Computed values

Calculations on T′-CuNd2O4 with r²SCAN yield a unit-cell volume (Z = 2) of 184.4 Å³ and a volume per atom of 13.17 Å³. Calculations on SnO2 (space group P-3m1) with DFT-LDA yield a unit cell volume (3 atoms) of 37.84 Å³. Calculations on CuLa3SiTe7 (space group P63, no. 173) with r²SCAN yield a volume of the unit cell (24 atoms) of 763.0 Å³. With EAM (force field), we obtain for Fe2PdNi5 (space group I4/mmm, no. 139) a cell volume V of 187.2 Å³, a number of formula units Z of 2 and a volume per atom of 11.70 Å³. With r²SCAN+U, we obtain for PbFe2(AsO4)2(OH)2 (space group C2/m) a volume of the conventional unit cell of 395.1 Å³, a number of atoms in the cell of 34 and a volume per atom of 11.62 Å³. With HSE, we obtain for InCd2SbS2 (space group Imm2, no. 44) a unit cell volume (12 atoms) of 343.3 Å³. With r²SCAN, we obtain for Ir6CrV (space group P4/mmm, no. 123) a unit cell volume of 110.6 Å³ and a number of formula units Z of 1. Calculations on ilmenite-type MgGeO3 (space group R-3, no. 148) with r²SCANh yield a conventional cell volume (hexagonal axes) of 288.0 Å³ and a number of formula units Z of 6. Calculations on SbTe (space group P-3m1, no. 164) with r²SCAN+D4 yield a cell volume (Z = 6) of 391.9 Å³ and a volume per atom of 32.66 Å³. With MACE-MPA-0 (machine-learned potential), we obtain for PdPt3Fe12 (space group I4/mmm, no. 139) a volume of the unit cell of 418.1 Å³ and a number of formula units Z of 2. With r²SCAN+U, we obtain for FeAuO4 (space group I41md) a unit cell volume (Z = 4) of 261.4 Å³. Calculations on MoGaSbSe5 (space group P1, no. 1) with r²SCAN+rVV10 yield a conventional cell volume (Z = 8) of 1580 Å³. Calculations on NbAl (space group P4/mmm, no. 123) with GGA-PBE yield a cell volume of 33.68 Å³ and a number of formula units Z of 1. Calculations on Sc6AuZn3 (space group P21/m) with r²SCAN yield a cell volume V (Z = 2) of 401.4 Å³. Calculations on Bi3Te2Se (space group P-3m1, no. 164) with r²SCAN+D4 yield a unit cell volume (12 atoms) of 404.5 Å³. With r²SCAN, we obtain for Hf5Mg3O13 (space group P1, no. 1) a volume of the conventional unit cell of 502.7 Å³ and a number of formula units Z of 2. With r²SCAN+rVV10, we obtain for SnInSe2 (space group I4mm, no. 107) a unit cell volume (Z = 2) of 205.8 Å³ and a volume per atom of 25.73 Å³. With GGA-PBE, we obtain for AlTi2As (space group Imm2, no. 44) a volume of the unit cell (Z = 2) of 134.1 Å³. With r²SCAN+rVV10, we obtain for AgTe5 (space group Cmcm, no. 63) a unit cell volume of 704.9 Å³ and a number of formula units Z of 4. With SevenNet-0 (machine-learned potential), we obtain for Al3PSb2 (space group P3m1, no. 156) a unit-cell volume (6 atoms) of 160.0 Å³. Calculations on Zn3HgSe4 (space group Pmn21, no. 31) with r²SCAN+rVV10 yield a conventional cell volume of 382.2 Å³, a number of formula units Z of 2 and a volume per atom of 23.89 Å³. Calculations on AlAc3O6 (space group Cmc21, no. 36) with r²SCAN yield a conventional cell volume (Z = 4) of 684.0 Å³ and a volume per atom of 17.10 Å³. With r²SCAN+U, we obtain for MnNiDy2O6 double perovskite a unit cell volume of 216.0 Å³ and a number of formula units Z of 2. With r²SCAN, we obtain for Al2O3 (space group P21/c) a unit cell volume (80 atoms) of 740.0 Å³ and a volume per atom of 9.250 Å³. With r²SCAN+U, we obtain for Mn2CrV3P6O24 (space group P1, no. 1) a volume of the unit cell of 436.3 Å³ and a number of atoms in the cell of 36. Calculations on Ca2VN3 (space group C2/c) with CHGNet 0.3.0 (machine-learned potential) yield a unit cell volume (Z = 8) of 684.7 Å³. With DFT-LDA, we obtain for Bi2AgTe4 (space group R-3m, no. 166) a unit cell volume (hexagonal axes) of 615.3 Å³, a number of formula units Z of 3 and a volume per atom of 29.30 Å³. Calculations on SnSi2Ge3N8 (space group Pm) with r²SCAN yield a cell volume (14 atoms) of 172.7 Å³. With MACE-MPA-0 (machine-learned potential), we obtain for MoNiP2 (space group P-3m1) a unit cell volume (4 atoms) of 53.33 Å³. Calculations on Hf2Ti2C3S (space group P63/mmc) with r²SCAN yield a unit cell volume of 200.5 Å³ and a number of formula units Z of 2. Calculations on GaInPd2 (space group P4/mmm, no. 123) with optB88-vdW yield a volume of the conventional unit cell of 67.82 Å³ and a number of formula units Z of 1. Calculations on Cu2BaO2 (space group I41/amd, no. 141) with GGA-PBEsol yield a volume of the unit cell of 320.8 Å³ and a number of formula units Z of 4.